First-principles data

According to r2SCAN, BaCu₂Te₂ [Pnma] has a cell volume V of 517.0 Å³ and a number of formula units Z of 4. According to r2SCAN, LiAlSi₂N₄ [I4̄] has a cell volume V (16 atoms) of 153.6 Å³. At the PBE level, OsSnS [Pmn2₁] shows a cell volume V (6 atoms) of 110.8 Å³. According to PET-OMAD-S (machine-learned potential), ordered Si₀.₅Ge₀.₅ [R3̄m] has a cell volume V (hexagonal axes, 12 atoms) of 254.7 Å³.